DFT results

formula  space group  method  result
K3Ba2NpSe6  C2/m  r2SCAN+rVV10  barium electric field gradient (V_zz) 5.44 ×10²¹ V/m²; Ba-site field-gradient asymmetry parameter 0.04; magnitude of the Ba quadrupole coupling constant 31.1 MHz; highest zero-field quadrupole resonance frequency of the Ba nuclei 15.5 MHz
Ba8PdPtAu2  P2/m  r2SCAN meta-GGA  palladium electric field gradient (V_zz) -2.65 ×10²¹ V/m²; Pd-site field-gradient asymmetry parameter 0.58; magnitude of the Pd quadrupole coupling constant 42.3 MHz; highest zero-field quadrupole resonance frequency of the Pd nuclei 12.0 MHz
CoP4O12  P21  r2SCAN+U  cobalt electric field gradient (V_zz) 18.8 ×10²¹ V/m²; Co-site field-gradient asymmetry parameter 0.03; magnitude of the Co quadrupole coupling constant 191 MHz; highest zero-field quadrupole resonance frequency of the Co nuclei 40.8 MHz
Ti3ZnGa2  P4/mmm  r2SCAN meta-GGA  zinc electric field gradient (V_zz) -4.70 ×10²¹ V/m²; Zn-site field-gradient asymmetry parameter 0.00; magnitude of the Zn quadrupole coupling constant 13.9 MHz; highest zero-field quadrupole resonance frequency of the Zn nuclei 4.16 MHz; gallium electric field gradient (V_zz) -8.91 ×10²¹ V/m²; Ga-site field-gradient asymmetry parameter 0.00
LaAcCr2O8  I-4m2  r2SCAN+U  lanthanum electric field gradient (V_zz) -2.24 ×10²¹ V/m²; La-site field-gradient asymmetry parameter 0.00; magnitude of the La quadrupole coupling constant 11.2 MHz; highest zero-field quadrupole resonance frequency of the La nuclei 2.39 MHz; actinium electric field gradient (V_zz) -1.03 ×10²¹ V/m²; Ac-site field-gradient asymmetry parameter 0.00
Ca3ZnSn2  Pnma  r2SCAN meta-GGA  zinc electric field gradient (V_zz) 7.72 ×10²¹ V/m²; Zn-site field-gradient asymmetry parameter 0.01; magnitude of the Zn quadrupole coupling constant 22.8 MHz; highest zero-field quadrupole resonance frequency of the Zn nuclei 6.84 MHz
Sr4TeSe3  P2/c  r2SCAN+rVV10  tellurium electric field gradient (V_zz) 1.42 ×10²¹ V/m²; Te-site field-gradient asymmetry parameter 0.68
GdMg2MnH8  P-3m1  r2SCAN meta-GGA  gadolinium electric field gradient (V_zz) -32.3 ×10²¹ V/m²; Gd-site field-gradient asymmetry parameter 0.00; magnitude of the Gd quadrupole coupling constant 991 MHz; highest zero-field quadrupole resonance frequency of the Gd nuclei 496 MHz; magnesium electric field gradient (V_zz) 0.52 ×10²¹ V/m²; Mg-site field-gradient asymmetry parameter 0.00